Computed values

r²SCAN+U gives Rb2Np3RuO12 in P-1 a unit cell volume (18 atoms) of 314.3 Å³.